compound & space group & system & functional & remark & result \\
\hline
FeLa$_4$Sb$_2$S$_{10}$ & Pbcm & neutral Sb vacancy, 4d site (0.04, 0.96, 0.25), under Sb-rich conditions & r2SCAN & - & unrelaxed formation energy 2.28 eV; change of net moment 0.8 μB \\
Ge(TeO3)2 & P21/c & Ge on Te's site & r2SCAN with HSE06 band edges & further charges may be stable & emission width at 300 K (hole capture at charge -1) 0.69 eV \\
HgMgGeSiAsP$_3$ & P1 & - & r2SCAN & - & electronic permittivity by r2SCAN 10.67 \\
Al10Si2O19 & Cmc21 & - & r2SCAN + SOC & - & valence spin splitting 2 meV; conduction spin splitting 0.00 meV \\
VMnO$_4$ & Cmmm & - & PBEsol & doubtful & net magnetic moment 0.53 μB per atom \\
(110)-oriented Cu$_2$Ag$_2$TeO$_6$ surface & C2/m & top layer Cu, then 2 O & r2SCAN & - & calculated gap at face 0.63 eV \\
Ca2Au2AsP & P3m1 & +1.8% shear strain between [0001] and [11-20] & r2SCAN & doubtful & lowest optical phonon at the zone centre (negative if imaginary) 42.13 cm⁻¹ \\
wurtzite GaN & P63mc & Cd on Ga's site next to a vacancy of Ga & HSE06 & Cd_Ga–v_Ga(+1) can rearrange into a lower defect; the host may rearrange around Cd_Ga–v_Ga(+1); Cd_Ga–v_Ga(0) can rearrange into a lower defect; the host may rearrange around Cd_Ga–v_Ga(0); Cd_Ga–v_Ga can rearrange into a lower defect & transition level above valence band (+1/0) 1.05 eV; transition level below conduction band (+1/0) 2.15 eV \\